boron monoselenide [R-3m, No. 166] by PET-MAD-S 1.6+D3(BJ) (machine-learned potential) → conventional cell volume (hexagonal axes) 187.7 Å³, number of formula units Z 6
Sc₅AgSe₈ [F-43m, No. 216] by HSE06 → conventional cell volume (Z = 4) 1422 Å³
Mg₂Cd₃Sn₃O₈ [C2, No. 5] by PBEsol → conventional cell volume 471.3 Å³, number of formula units Z 2
Cu₂W₂O₇ [P2₁/c, No. 14] by r2SCAN → conventional cell volume 596.2 Å³, number of atoms in the cell 44
Cu₂CrO₄ [C2/c, No. 15] by MACE-MPA-0 (machine-learned potential) → conventional cell volume 291.1 Å³, number of formula units Z 4
carbon disulfide [Cmce, No. 64] by optB88-vdW → conventional cell volume 301.4 Å³, number of atoms in the cell 12, volume per atom 25.11 Å³
La2YRhO6 [Pc] by r2SCAN → conventional cell volume 553.2 Å³, number of atoms in the cell 40
Co₄Ni₄AsP₃ [I4mm, No. 107] by PBEsol → conventional cell volume (24 atoms) 266.9 Å³
W₂MoS₆ [Cm, No. 8] by SevenNet-l3i5+D3(BJ) (machine-learned potential) → conventional cell volume 310.7 Å³, number of formula units Z 2, volume per atom 17.26 Å³
In5AsSb4 [Cmmm] by PET-OMAD-S (machine-learned potential) → conventional cell volume 524.5 Å³, number of formula units Z 2
BaSrSnPbO₆ [Pmm2, No. 25] by r2SCAN (remark: doubtful) → conventional cell volume 145.7 Å³, number of formula units Z 1
wurtzite MgO [P63mc] by PBEsol → conventional cell volume 47.32 Å³, number of formula units Z 2
Ba₂Nb₅O₉ [P4/mmm, No. 123] by r2SCAN → conventional cell volume 213.9 Å³, number of formula units Z 1
Ca4SrO5 [I4/m] by r2SCAN → conventional cell volume 289.6 Å³, number of formula units Z 2
SnWO4 [Pna21] by r2SCAN → conventional cell volume 331.0 Å³, number of atoms in the cell 24
Na₄KI₅ [R-3m, No. 166] by HSE06 → conventional cell volume (hexagonal axes) 1087 Å³, number of atoms in the cell 30